First-principles data

compound, space group, method, result
trigonal Ti3VGa2N2, No. 156, r2SCAN, unit-cell volume (8 atoms) 100.3 Å³
monoclinic Ti2NiGe2, No. 12, r2SCAN, unit cell volume 295.0 Å³; number of formula units Z 4
tetragonal RuCoNi, No. 107, PBEsol, cell volume V 68.16 Å³; number of atoms in the cell 6
YNb2Pd9, I4/mmm, r2SCAN, unit cell volume (Z = 2) 383.8 Å³
In2V2O7, C2/m, r2SCAN, unit cell volume 292.9 Å³; number of atoms in the cell 22
orthorhombic Hf6Fe5Ga, No. 71, r2SCAN, conventional cell volume 385.9 Å³; number of formula units Z 2
trigonal YSc3C2Te2, No. 156, r2SCAN, conventional cell volume 154.4 Å³; number of atoms in the cell 8
orthorhombic Pd8GaTe2, No. 71, r2SCAN, cell volume (Z = 2) 370.5 Å³